Computed values

Crystal  Symmetry  Method  Result
rhombohedral Ga7N6  R3m  DFT (r2SCAN)  unit-cell volume (hexagonal axes, Z = 9) 1396 Å³
triclinic ZrTiSi2N4O2  P1  DFT (PBEsol)  volume of the unit cell (10 atoms) 143.5 Å³; volume per atom 14.35 Å³